Calculated properties

TaNbIr (Cmmm, #65) by r²SCAN → unit cell volume (Z = 20) 997.2 Å³, volume per atom 16.62 Å³
Ho3CoSi2 (Pnma, #62) by PBE → unit cell volume 509.0 Å³, number of atoms in the cell 24
CdZn4S4Te (R3m) by HSE06 → unit cell volume (hexagonal axes, 30 atoms) 683.0 Å³, volume per atom 22.77 Å³
Ga2SSe2 (Imm2, #44) by optB88-vdW → unit cell volume 243.9 Å³, number of formula units Z 2, volume per atom 24.39 Å³
Hf3TiO8 (P-4m2) by PBEsol → unit cell volume 127.5 Å³, number of formula units Z 1
cubic Cs2AgInCl6 by PBE → unit cell volume 1212 Å³, number of formula units Z 4, volume per atom 30.29 Å³
cuprite-type Ag2O (Pn-3m) by PBE → unit cell volume 111.4 Å³, number of atoms in the cell 6, volume per atom 18.57 Å³
La5Sb3 (P6_3/mcm, #193) by MACE-MPA-0 (machine-learned potential) → unit cell volume 524.8 Å³, number of formula units Z 2, volume per atom 32.80 Å³
Pt4ZnGaSi (P4/mmm) by PBEsol → unit cell volume (7 atoms) 103.4 Å³
PbBiScTe4 (I-4m2) by PBEsol → unit cell volume (14 atoms) 467.1 Å³
HgGaCl (P3m1, #156) by vdW-DF-cx → unit cell volume (Z = 1) 80.60 Å³, volume per atom 26.87 Å³
V4Cr3Ir (P4/mmm) by r²SCAN → unit cell volume 103.6 Å³, number of atoms in the cell 8
BiMnO3 (P4mm, #99) by PBE → unit cell volume 62.94 Å³, number of atoms in the cell 5, volume per atom 12.59 Å³
Fe3Au2 (P4/mmm, #123) by MACE-MPA-0 (machine-learned potential) → unit cell volume (Z = 2) 145.6 Å³
Mo8Cr (I4/mmm, #139) by r²SCAN → unit cell volume 273.6 Å³, number of atoms in the cell 18, volume per atom 15.20 Å³
Pb4SnSe5 (C2/m, #12) by GFN1-xTB (tight binding) → unit cell volume 503.4 Å³, number of formula units Z 2